Compound	Symmetry	Case	Functional	Minimum anti-site pair energy [eV]
CuHg2InS4	Pmn2_1, #31	-	r2SCAN	0.18
Heusler Ru2TiSn	Fm-3m	elements: metals	r2SCAN	1.32
CaFeO(AsO4)	P-1, #2	elements: metals	r2SCAN+U	1.92
Zr2Ir	I4/mcm, #140	elements: metals	LDA	2.45